First-principles data

According to DFT (r2SCAN), RuLa2 (#62) has a 450 nm reflectance of 55 %, a 550 nm reflectance of 51 %, a 633 nm reflectance of 49 % and a 650 nm reflectance of 49 %.